Q: What does DFT-r2SCAN give for BaEuF5 (C2/c)?
A: The nearest-neighbour Eu–F distance is 2.29 angstrom and the nearest-neighbour Ba–F distance is 2.69 angstrom.

Q: What does DFT-r2SCAN give for Nb7Ta2Ti3 (#71)?
A: The distance between nearest niobium atoms is 2.78 angstrom, the nearest-neighbour Ta–Nb distance is 2.79 angstrom and the nearest-neighbour Ti–Nb distance is 2.86 angstrom.

Task: estimate the r2SCAN+U result for NiO4Rh (#65).
Answer: nearest-neighbour Rh–O distance 1.88 angstrom and nearest-neighbour Ni–O distance 1.91 angstrom

Task: estimate the DFT-r2SCAN result for AgSe3 (I4/mmm).
Answer: distance between nearest selenium atoms 2.69 angstrom and nearest-neighbour Ag–Se distance 2.80 angstrom

Q: What does r2SCAN+rVV10 give for Cs4NaRbSb2 (#187)?
A: The nearest-neighbour Na–Sb distance is 3.53 angstrom, the nearest-neighbour Rb–Sb distance is 3.53 angstrom and the distance between nearest cesium atoms is 3.92 angstrom.

Task: estimate the DFT-r2SCAN result for As2MgNi2Pu (#164).
Answer: nearest-neighbour Ni–As distance 2.38 angstrom, nearest-neighbour Mg–Ni distance 2.67 angstrom and nearest-neighbour Pu–As distance 2.99 angstrom

Task: estimate the DFT-r2SCAN result for MnPd7 (#225).
Answer: nearest-neighbour Mn–Pd distance 2.76 angstrom and distance between nearest palladium atoms 2.76 angstrom

Task: estimate the r2SCAN+rVV10 result for Ba2AgAu4Sb3 (P-4m2).
Answer: nearest-neighbour Au–Sb distance 2.70 angstrom, nearest-neighbour Ag–Au distance 2.77 angstrom and nearest-neighbour Ba–Au distance 3.62 angstrom

Q: What does r2SCAN+rVV10 give for C4H14Cl4CuN2 (P21/c)?
A: The nearest-neighbour N–H distance is 1.03 angstrom, the nearest-neighbour H–C distance is 1.09 angstrom, the nearest-neighbour H–Cl distance is 2.18 angstrom and the nearest-neighbour Cu–Cl distance is 2.28 angstrom.

Task: estimate the DFT-r2SCAN result for IrNiTaV (#47).
Answer: nearest-neighbour Ta–Ni distance 2.69 angstrom and nearest-neighbour V–Ir distance 2.69 angstrom

Task: estimate the r2SCAN+U result for AlBi2FeO6 (#146).
Answer: nearest-neighbour Al–O distance 1.88 angstrom, nearest-neighbour Fe–O distance 1.95 angstrom and nearest-neighbour Bi–O distance 2.28 angstrom

Q: What does r2SCAN+U+rVV10 give for Br8Fe2RbZn (#12)?
A: The nearest-neighbour Fe–Br distance is 2.36 angstrom, the nearest-neighbour Zn–Br distance is 2.57 angstrom and the nearest-neighbour Rb–Br distance is 3.44 angstrom.

Q: What does DFT-r2SCAN give for CuGa3Y3 (#12)?
A: The nearest-neighbour Cu–Ga distance is 2.48 angstrom, the distance between nearest gallium atoms is 2.57 angstrom and the nearest-neighbour Y–Ga distance is 3.02 angstrom.

Task: estimate the r2SCAN+U result for K2Fe(TeO4)2·2H2O (P-1).
Answer: nearest-neighbour H–O distance 0.98 angstrom, nearest-neighbour Te–O distance 1.81 angstrom, nearest-neighbour Fe–O distance 2.10 angstrom and nearest-neighbour K–O distance 2.72 angstrom

Q: What does DFT-r2SCAN give for Ag8F6Se (#148)?
A: The nearest-neighbour Ag–F distance is 2.19 angstrom and the nearest-neighbour Ag–Se distance is 2.56 angstrom.

Task: estimate the r2SCAN+U result for CrO4Y (#14).
Answer: nearest-neighbour Cr–O distance 1.68 angstrom and nearest-neighbour Y–O distance 2.35 angstrom

Q: What does DFT-r2SCAN give for O6OsRhSr (#149)?
A: The nearest-neighbour Os–O distance is 1.90 angstrom, the nearest-neighbour Rh–O distance is 1.99 angstrom and the nearest-neighbour Sr–O distance is 2.54 angstrom.

Q: What does r2SCAN+U give for CaFe2O14P4 (#2)?
A: The nearest-neighbour P–O distance is 1.50 angstrom, the nearest-neighbour Fe–O distance is 1.94 angstrom and the nearest-neighbour Ca–O distance is 2.39 angstrom.

Task: estimate the DFT-r2SCAN result for IrLaSb (#189).
Answer: nearest-neighbour Ir–Sb distance 2.83 angstrom and nearest-neighbour La–Ir distance 3.07 angstrom

Q: What does r2SCAN+rVV10 give for TaTe4Ti (#10)?
A: The nearest-neighbour Ti–Te distance is 2.77 angstrom and the nearest-neighbour Ta–Te distance is 2.79 angstrom.

Task: estimate the DFT-r2SCAN result for BSe3Tl (#9).
Answer: nearest-neighbour B–Se distance 2.05 angstrom and nearest-neighbour Tl–Se distance 3.30 angstrom

Q: What does r2SCAN+U+rVV10 give for Mn3In2F8 (C2/m)?
A: The nearest-neighbour Mn–F distance is 2.10 angstrom and the nearest-neighbour In–F distance is 2.38 angstrom.

Task: estimate the DFT-r2SCAN result for BaCa2F7 (C2/m).
Answer: nearest-neighbour Ca–F distance 2.32 angstrom, distance between nearest fluorine atoms 2.37 angstrom and nearest-neighbour Ba–F distance 2.62 angstrom

Q: What does r2SCAN+U+rVV10 give for Co2Fr6O5 (#8)?
A: The nearest-neighbour Co–O distance is 1.83 angstrom and the nearest-neighbour Fr–O distance is 2.94 angstrom.